HgZn2CdTe4 [Pm] by HSE06 → mean separation ⟨d⟩ between zinc and its 4 closest neighbors 2.678 Å, mean separation ⟨d⟩ between cadmium and its 4 closest neighbors 2.826 Å